SevenNet-0 (machine-learned potential) gives Rb3SiTe3 (C2/m) a unit cell volume of 1207 Å³ and a number of atoms in the cell of 28.

r²SCAN+SOC predicts that the lanthanum yttrium lithium sulfide La₂Y₃LiS₈ (P1, #1) has a conventional cell volume of 306.8 Å³ and a number of atoms in the cell of 14.

r²SCAN+rVV10 gives 6R-CaSi₂ a unit cell volume (hexagonal axes) of 390.2 Å³ and a number of atoms in the cell of 18.

r²SCAN+rVV10 predicts that RbLu2ScO5 (C2/m) has a cell volume (Z = 4) of 552.2 Å³ and a volume per atom of 15.34 Å³.